## ordered Mg0.5Zn0.5Te (space group I-42d, No. 122)
r²SCAN results
bandgap at room temperature calculated with r²SCAN+rVV10: 2.20 eV